{"compound": "Rb3LiMn2Br9", "space_group": "P-3m1, #164", "method": "HSE06", "largest sphere-integrated Mn moment magnitude [μB]": 4.31}
{"compound": "MoP3O9", "space_group": "Cc, #9", "method": "HSE06", "largest sphere-integrated Mo moment magnitude [μB]": 1.77}
{"compound": "Cs4NaAg3F12", "space_group": "I4/mmm, #139", "method": "HSE06", "largest sphere-integrated Ag moment magnitude [μB]": 0.94, "largest sphere-integrated F moment magnitude [μB]": 0.16}
{"compound": "KUSi2O7", "space_group": "P4/mbm, #127", "method": "HSE06", "largest sphere-integrated U moment magnitude [μB]": 0.87}
{"compound": "FeSc2TiO6", "space_group": "P1, #1", "method": "HSE06", "largest sphere-integrated Fe moment magnitude [μB]": 3.39}
{"compound": "Cs3HgMn2Cl9", "space_group": "R-3m, #166", "method": "HSE06", "largest sphere-integrated Mn moment magnitude [μB]": 4.48}
{"compound": "KCuTiTeSe2", "space_group": "Cmcm, #63", "method": "HSE06", "largest sphere-integrated Ti moment magnitude [μB]": 0.19}
{"compound": "Cs2NiCo3F12", "space_group": "C2/m", "method": "HSE06", "largest sphere-integrated Co moment magnitude [μB]": 3.20, "largest sphere-integrated Ni moment magnitude [μB]": 1.74, "largest sphere-integrated F moment magnitude [μB]": 0.14}
{"compound": "SrNb5Se8", "space_group": "C2/m, #12", "method": "HSE06", "largest sphere-integrated Nb moment magnitude [μB]": 0.21}
{"compound": "KLi2PbF8", "space_group": "P-1, #2", "method": "HSE06", "largest sphere-integrated F moment magnitude [μB]": 0.48}
{"compound": "Ba3NiSn2O9", "space_group": "P-3m1, #164", "method": "HSE06", "largest sphere-integrated Ni moment magnitude [μB]": 0.67, "largest sphere-integrated O moment magnitude [μB]": 0.10}
{"compound": "Na3MgCo2O6", "space_group": "C2, #5", "method": "HSE06", "largest sphere-integrated Co moment magnitude [μB]": 1.11}
{"compound": "Ni2PaO6", "space_group": "C2/m, #12", "method": "HSE06", "largest sphere-integrated Ni moment magnitude [μB]": 0.69, "largest sphere-integrated O moment magnitude [μB]": 0.13}
{"compound": "C-type CrP3O9", "method": "HSE06", "largest sphere-integrated Cr moment magnitude [μB]": 2.46}
{"compound": "PaGeSe3", "space_group": "Pmc21, #26", "method": "HSE06", "largest sphere-integrated Pa moment magnitude [μB]": 0.81}
{"compound": "CsMnInBr4", "space_group": "P21/m, #11", "method": "HSE06", "largest sphere-integrated Mn moment magnitude [μB]": 4.39}